Simulation summary

formula & space group & method & volume [Å³ per atom] \\
\hline
BaAs$_2$O$_6$ & C2/c & GGA-PBEsol & 14 \\